First-principles data

1. orthorhombic PtSi [No. 62], Pt 4f7/2 core level: DFT-HSE06 XPS binding energy referenced to EF 71.94 eV
2. cubic Laves phase Rh2Sr, Sr 3d core level, reference: strontium, in space group 225: DFT-r2SCAN XPS binding energy referenced to EF 131.76 eV, chemical shift of the core level -2.44 eV, initial-state CLS -2.59 eV, final-state screening contribution to the chemical shift 0.15 eV